Simulation summary

1. L21 InAu2Y: r²SCAN cell volume 335.8 Å³, number of atoms in the cell 16
2. CaY5P4 in P-3m1: r²SCAN cell volume 266.8 Å³, number of formula units Z 1
3. Pb4Fe3ScO16B4 in P21/c: r2SCAN+U+rVV10 cell volume (Z = 2) 708.4 Å³
4. Zn7Fe in Fm-3m: GGA-PBEsol cell volume (Z = 4) 424.4 Å³
5. VCo in Pm-3m: r2SCAN+rVV10 cell volume (Z = 1) 23.90 Å³
6. Ti2NbNi9 in R-3m: r²SCAN cell volume (hexagonal axes) 418.7 Å³, number of atoms in the cell 36
7. K2CO3 in P63/mcm: GGA-PBEsol cell volume 177.9 Å³, number of atoms in the cell 12, volume per atom 14.83 Å³
8. Hf4Mn in I4/m: GGA-PBEsol cell volume (Z = 2) 189.9 Å³, volume per atom 18.99 Å³
9. Al2PAs in R-3m: PET-OMat-S (machine-learned potential) cell volume (hexagonal axes) 551.4 Å³, number of formula units Z 6
10. RhIrBaO6 in P312: HISS cell volume 131.7 Å³, number of formula units Z 1
11. Sn2Na2O3 in C2: r²SCAN cell volume (14 atoms) 245.6 Å³
12. YMn3Al3GaO12 in R-3: GGA-PBEsol (remark: not the ground state) cell volume (hexagonal axes) 561.5 Å³, number of atoms in the cell 60
13. NbTaCAs in P-6m2: r²SCAN cell volume 114.3 Å³, number of atoms in the cell 8
14. HfK2Te3 in C2/m: r2SCAN+rVV10 cell volume (24 atoms) 824.9 Å³
15. GaAuZr in Pnma: r2SCAN+D3(BJ) cell volume (12 atoms) 212.9 Å³
16. SrAl2Ga2S7 in P-1: HSE cell volume 590.6 Å³, number of formula units Z 2, volume per atom 24.61 Å³
17. V2Co4SiGe3 in Amm2: PET-OMat-S (machine-learned potential) cell volume 268.9 Å³, number of formula units Z 2
18. LaNbO4 in I41/a: MACE-MPA-0 (machine-learned potential) cell volume 348.6 Å³, number of atoms in the cell 24
19. Al2Ga2Se4TeS in P1: GGA-PBEsol cell volume 551.4 Å³, number of atoms in the cell 20
20. WGeSi in Fmm2: MACE-MPA-0 (machine-learned potential) cell volume (Z = 12) 517.2 Å³, volume per atom 14.37 Å³
21. InAlO3 in R3m: MACE-MPA-0 (machine-learned potential) cell volume (hexagonal axes, Z = 3) 168.4 Å³
22. In2CdO4 in R3m: GGA-PBEsol cell volume (hexagonal axes, 168 atoms) 2327 Å³, volume per atom 13.85 Å³
23. Bi2MnCa3O9 in P-3m1: GGA-PBEsol cell volume 206.0 Å³, number of atoms in the cell 15
24. Mg2ScZn in P4mm: GGA-PBEsol cell volume 80.28 Å³, number of atoms in the cell 4, volume per atom 20.07 Å³